Simulation summary

With DFT-r2SCAN, we obtain for Al₃Fe₇ (C2/m) a net moment of 17.16 μB/formula unit.
With DFT-r2SCAN, we obtain for AlAsO₄ (aluminum orthoarsenate) (P3₁21) a net moment of 0.00 μB/formula unit.
Calculations on FeLiO₆Sn₂ (R3) with vdW-DF-cx+U (remark: not the ground state) yield a net moment of 5.0 μB/formula unit.
With DFT-r2SCAN, we obtain for Co₂FeIn₄ (I4/mmm) (remark: doubtful: the run may have ended in a false, metastable or unconverged electronic or spin state; another spin order may be lower) a net moment of 4.53 μB/formula unit.
Calculations on AlSiSe (R-3m) with DFT-r2SCAN yield a net moment of 0.00 μB/formula unit.
With r2SCAN+U, we obtain for Cl₆NiV (R3) (remark: the magnetic order is undecided) a net moment of 1.00 μB/formula unit.
With DFT-r2SCAN, we obtain for IrTi₂Tl (I4/mmm) (remark: the magnetic order is undecided) a net moment of 0.00 μB/formula unit.
With BLYP, we obtain for O₄VW (Cmmm) a net moment of 2.06 μB/formula unit.
With OFR2, we obtain for Cr₃NPt (P4̄m2) a net moment of 0.00 μB/formula unit.
With vdW-DF-cx, we obtain for Co₂Ge₂NiPt (Pmm2) (remark: another spin order may be lower) a net moment of 1.13 μB/formula unit.
With r2SCAN+U+rVV10, we obtain for Cl₆CsNa₂Ti (P1) a net moment of 1.0 μB/formula unit.
With rMS-RPBEl, we obtain for Co2Pt (P-3m1) a net moment of 3.91 μB/formula unit.
Calculations on Li2Zn3F8 (P4332) with DFT-r2SCAN yield a net moment of 0.00 μB/formula unit.
With DFT-r2SCAN, we obtain for CuO₃Zn₂ (P3m1) (remark: another spin order may be lower) a net moment of 1.01 μB/formula unit.
Calculations on CoRuTaTi (P4mm) with rSCAN (remark: another spin order may be lower) yield a net moment of 1.75 μB/formula unit.
With r2SCAN+U, we obtain for O₇P₂V (P1) a net moment of 0.00 μB/formula unit.
Calculations on Tl4PbTe3 (I4/mcm) with r2SCAN+rVV10 yield a net moment of 0.00 μB/formula unit.
With DFT (LDA), we obtain for CoCuAl (Imma) (remark: another spin order may be lower) a net moment of 0.80 μB/formula unit.
With r2SCAN+rVV10, we obtain for CaMgSb (I4/mmm) a net moment of 0.00 μB/formula unit.
Calculations on HgI₁₆Pb₇ (C2/m) with rev-vdW-DF2 yield a net moment of 0.00 μB/formula unit.
With DFT-r2SCAN, we obtain for zircon-type scandium orthovanadate a net moment of 0.00 μB/formula unit.
Calculations on Al₆CeNi₃ (P6/mmm) with DFT-r2SCAN yield a net moment of 0.35 μB/formula unit.
Calculations on CeO₂₄Zr₁₁ (P1) with DFT-r2SCAN yield a net moment of 0.00 μB/formula unit.
Calculations on cubic Laves phase titanium diberyllide with DFT-r2SCAN yield a net moment of 1.25 μB/formula unit.
Calculations on LiGdF4 (I41/a) with revPBE (remark: in its own antiferromagnetic order) yield a net moment of 0.00 μB/formula unit.
With r2SCAN+rVV10, we obtain for Fe₃GeTe₂V (P6₃/mmc) a net moment of 5.21 μB/formula unit.
With PBEsol+SOC, we obtain for Ag₂CdCe (Fm3̄m) (remark: another spin order may be lower) a net moment of 0.63 μB/formula unit.
With DFT-r2SCAN, we obtain for O₈SSr₉ (P3̄m1) a net moment of 0.00 μB/formula unit.
Calculations on M-type gadolinium orthotantalate (C2/c) with TASK (remark: other calculations of this phase find no net moment) yield a net moment of 7.00 μB/formula unit.
Calculations on Co₄Mn₃Sn (I4/mmm) with DFT-r2SCAN yield a net moment of 13.10 μB/formula unit.
With r2SCANh, we obtain for zinc-blende magnesium monosulfide a net moment of 0.00 μB/formula unit.
With DFT-r2SCAN, we obtain for AsPtSc (F4̄3m) a net moment of 0.00 μB/formula unit.